Computed values

RbUO2(NO3)3 (rubidium uranyl nitrate) (R-3c) / r2SCAN / isochoric heat capacity (50 K): 96 J/(mol K) / isochoric heat capacity (100 K): 165 J/(mol K) / isochoric heat capacity (200 K): 222 J/(mol K) / isochoric heat capacity (298 K): 259 J/(mol K) / isochoric heat capacity (600 K): 334 J/(mol K) / isochoric heat capacity (1000 K): 370 J/(mol K)
AlN (aluminum nitride) (P4_2/mnm) / r2SCAN / isochoric heat capacity (50 K): 1.0 J/(mol K) / isochoric heat capacity (100 K): 6.0 J/(mol K) / isochoric heat capacity (200 K): 19.4 J/(mol K) / isochoric heat capacity (298 K): 29.8 J/(mol K) / isochoric heat capacity (600 K): 43.0 J/(mol K) / isochoric heat capacity (1000 K): 47.2 J/(mol K) [expt.: AlN (wurtzite, P63mc): heat capacity 30.6 J/(mol K) (300 K)]
Ba2AgSb (Fm-3m) / r²SCAN+rVV10 / isochoric heat capacity (50 K): 71.2 J/(mol K) / isochoric heat capacity (100 K): 90.8 J/(mol K) / isochoric heat capacity (200 K): 97.6 J/(mol K) / isochoric heat capacity (298 K): 98.8 J/(mol K) / isochoric heat capacity (600 K): 99.6 J/(mol K) / isochoric heat capacity (1000 K): 99.6 J/(mol K)
MnZnBi2O6 (R3) / r²SCAN+U / isochoric heat capacity (50 K): 43 J/(mol K) / isochoric heat capacity (100 K): 93 J/(mol K) / isochoric heat capacity (200 K): 167 J/(mol K) / isochoric heat capacity (298 K): 203 J/(mol K) / isochoric heat capacity (600 K): 236 J/(mol K) / isochoric heat capacity (1000 K): 244 J/(mol K)
WLuO4 (P2/c) / r²SCAN+U / isochoric heat capacity (50 K): 20.4 J/(mol K) / isochoric heat capacity (100 K): 50.4 J/(mol K) / isochoric heat capacity (200 K): 91.8 J/(mol K) / isochoric heat capacity (298 K): 114.0 J/(mol K) / isochoric heat capacity (600 K): 138.0 J/(mol K) / isochoric heat capacity (1000 K): 145.2 J/(mol K)
orthorhombic MgGeN2 (Pna21) / r2SCAN / isochoric heat capacity (50 K): 4.8 J/(mol K) / isochoric heat capacity (100 K): 20.4 J/(mol K) / isochoric heat capacity (200 K): 49.2 J/(mol K) / isochoric heat capacity (298 K): 68.0 J/(mol K) / isochoric heat capacity (600 K): 89.2 J/(mol K) / isochoric heat capacity (1000 K): 95.6 J/(mol K)
ZrLa2S5 (Pnma) / r2SCAN / isochoric heat capacity (50 K): 46.4 J/(mol K) / isochoric heat capacity (100 K): 111.2 J/(mol K) / isochoric heat capacity (200 K): 167.2 J/(mol K) / isochoric heat capacity (298 K): 184.0 J/(mol K) / isochoric heat capacity (600 K): 195.2 J/(mol K) / isochoric heat capacity (1000 K): 198.4 J/(mol K)
MgTi2O5 (C2/c) / r2SCAN / isochoric heat capacity (50 K): 9.6 J/(mol K) / isochoric heat capacity (100 K): 44.0 J/(mol K) / isochoric heat capacity (200 K): 109.6 J/(mol K) / isochoric heat capacity (298 K): 145.6 J/(mol K) / isochoric heat capacity (600 K): 183.2 J/(mol K) / isochoric heat capacity (1000 K): 192.8 J/(mol K) [expt.: MgTi2O5 (Cmcm): heat capacity 147 J/(mol K) (298.15 K)]
Al2CS (P-4m2) / r2SCAN / isochoric heat capacity (50 K): 4.8 J/(mol K) / isochoric heat capacity (100 K): 23.2 J/(mol K) / isochoric heat capacity (200 K): 55.2 J/(mol K) / isochoric heat capacity (298 K): 72.8 J/(mol K) / isochoric heat capacity (600 K): 91.2 J/(mol K) / isochoric heat capacity (1000 K): 96.4 J/(mol K)
LiP (P21/c) / r2SCAN / isochoric heat capacity (50 K): 5.8 J/(mol K) / isochoric heat capacity (100 K): 19.6 J/(mol K) / isochoric heat capacity (200 K): 36.6 J/(mol K) / isochoric heat capacity (298 K): 43.0 J/(mol K) / isochoric heat capacity (600 K): 48.0 J/(mol K) / isochoric heat capacity (1000 K): 49.2 J/(mol K)
MnF2 (manganese difluoride) (Pa-3) / r²SCAN+U / isochoric heat capacity (50 K): 12.6 J/(mol K) / isochoric heat capacity (100 K): 33.6 J/(mol K) / isochoric heat capacity (200 K): 57.3 J/(mol K) / isochoric heat capacity (298 K): 65.7 J/(mol K) / isochoric heat capacity (600 K): 72.3 J/(mol K) / isochoric heat capacity (1000 K): 73.8 J/(mol K) [expt.: MnF2 (rutile, P42/mnm): heat capacity 67.8 J/(mol K) (298 K)]
MnMoTeO6 (P21212) / r²SCAN+U+rVV10 / isochoric heat capacity (50 K): 35.1 J/(mol K) / isochoric heat capacity (100 K): 83.7 J/(mol K) / isochoric heat capacity (200 K): 142.2 J/(mol K) / isochoric heat capacity (298 K): 171.9 J/(mol K) / isochoric heat capacity (600 K): 206.1 J/(mol K) / isochoric heat capacity (1000 K): 217.8 J/(mol K)
suzukiite (VBaSi2O7) / r²SCAN+U / isochoric heat capacity (50 K): 30 J/(mol K) / isochoric heat capacity (100 K): 78 J/(mol K) / isochoric heat capacity (200 K): 145 J/(mol K) / isochoric heat capacity (298 K): 186 J/(mol K) / isochoric heat capacity (600 K): 240 J/(mol K) / isochoric heat capacity (1000 K): 261 J/(mol K)
CrSrSi4O10 (P4/ncc) / r²SCAN+U / isochoric heat capacity (50 K): 46 J/(mol K) / isochoric heat capacity (100 K): 107 J/(mol K) / isochoric heat capacity (200 K): 200 J/(mol K) / isochoric heat capacity (298 K): 259 J/(mol K) / isochoric heat capacity (600 K): 344 J/(mol K) / isochoric heat capacity (1000 K): 376 J/(mol K)
Co3N (P6322) / r2SCAN / isochoric heat capacity (50 K): 13.6 J/(mol K) / isochoric heat capacity (100 K): 42.8 J/(mol K) / isochoric heat capacity (200 K): 70.8 J/(mol K) / isochoric heat capacity (298 K): 83.2 J/(mol K) / isochoric heat capacity (600 K): 94.8 J/(mol K) / isochoric heat capacity (1000 K): 98.0 J/(mol K)
Ti3LiS6 (P-3m1) / r²SCAN+rVV10 / isochoric heat capacity (50 K): 33 J/(mol K) / isochoric heat capacity (100 K): 106 J/(mol K) / isochoric heat capacity (200 K): 192 J/(mol K) / isochoric heat capacity (298 K): 221 J/(mol K) / isochoric heat capacity (600 K): 242 J/(mol K) / isochoric heat capacity (1000 K): 247 J/(mol K)